[PBEsol] InNO2 (No. 152): unit-cell volume (Z = 3) = 177.3 Å³
[PBEsol] LaTiCu2Ga (No. 119): unit-cell volume (Z = 2) = 180.0 Å³
[r2SCAN] Ta2Nb2AsP3 (No. 25): unit-cell volume (8 atoms) = 129.9 Å³
[r2SCAN+rVV10] La2ZnNiS6 (Pc): unit-cell volume = 1706 Å³, number of formula units Z = 8, volume per atom = 21.33 Å³